Computed values

According to GGA-PBE, stishovite (SiO2) (P42/mnm) (at 8 GPa) has a hole effective mass (harmonic mean over directions) of 1.250 m_e. At the r2SCAN+D4 level, CdCl2-type CdBr2 shows a ρ of 5.14 g/cm3 and an energy relative to the most stable decomposition products of -110 meV/atom. Experimentally, it has a density of 5.19 g/cm³ (298 K). According to GGA-PBE, bcc Na has a density of states N(E) averaged over approximately E_F ± 0.2 eV of 0.463 states/eV per atom and a Fermi-surface average of v_F of 10.63 10⁵ m/s. According to r²SCAN, ZrNi2Be3 (P6/mmm) has a ρ of 5.83 g/cm3, an energy relative to the most stable decomposition products of -32 meV/atom, a cohesive energy per atom of 4.85 eV/atom and a N(E_F) of 0.55 per eV per atom. According to r2SCAN with spin-orbit coupling, AuSiP (R3m) has a r²SCAN band gap including spin–orbit coupling of 0.97 eV. At the HSE level, TlTaBr5Cl3 (P1) shows a calculated E_g (direct) of 2.85 eV and a calculated energy gap including spin-orbit interaction of 2.71 eV. At the Boltzmann equation in PET-MAD, on a structure that the potential relaxed and DFT didn't level, monoclinic LaCuSe2 (P2_1/c, no. 14) (temperature: 300) shows a fractional contribution of the wave-like channel to κ_ph at room temperature from the BTE using a machine-learning potential (MLP) of 13 %, a Γ_4ph/Γ_total of heat-carrying modes (300 K, BTE, ML potential) of 9 % and a MFP below which phonons contribute 50% of κ_lat at room temperature (ML potential, BTE) of 24.9 nm. At the r2SCAN+rVV10 level, AuGeP (R3m) shows a ρ of 7.76 g/cm3 and a cohesive energy per atom of 3.90 eV/atom. According to GGA-PBEsol, cubic CaF2 (Fm-3m, no. 225) has a Poisson's ratio (Voigt–Reuss–Hill average) of 0.292, a longitudinal wave velocity of the polycrystalline aggregate of 6.652 km/s, a transverse elastic wave velocity in the polycrystal of 3.603 km/s and an elastic-constant Debye temperature T_D of 505.0 K. As measured, CaF2 (Fm-3m) has a Poisson's ratio of 0.28 (fluorite), a longitudinal speed of sound of 6.68 km/s (fluorite, isotropic polycrystalline average), a transverse speed of sound of 3760 m/s, or 3.76 km/s and a Debye temperature of 474 K (representative value). At the r2SCAN+U level, rhombohedral FeVReO7 (R3, no. 146) shows a ΔH_f of -1.92 eV/atom. At the r2SCAN+D4 level, rhombohedral C3PO3N3 (R3m, no. 160) shows a calculated E_g (direct) of 4.35 eV. According to r2SCAN+U+rVV10, triclinic ScTi6Cl14 (P1, no. 1) has a ρ of 2.88 g/cm3 and an energy relative to the most stable decomposition products of 21 meV/atom. At the r²SCAN level, tetragonal ZnMn2O3 (I-4m2, no. 119) shows a max. atomic moment of 3.87 μB, a μ_0M of 0.00 T and an energy gain of the FM state over the most stable alternative spin configuration of -262 meV per magnetic atom. According to r²SCAN, trigonal Na8Ga26N25 (P3m1, no. 156) (wavelength: 633, thickness: 10) has a CIELAB a* of 10, a b* of -14, a CIE 1976 a,b chroma of 17, a planar-surface α_s of 61 %, a visible light transmittance of a film 10 nm thick of 91 % and a bandwidth of hyperbolic dispersion of 0.18 eV. According to r²SCAN, rhombohedral Ti3Ru2Rh2Sn4 (R-3m, no. 166) has a ρ of 8.21 g/cm3, a cohesive energy per atom of 5.11 eV/atom and a N(E_F) of 0.70 per eV per atom. According to LDA, orthorhombic VIrO4 (100) (Cmmm, no. 65) (6.3 Å thick film) has a work function of 6.36 eV.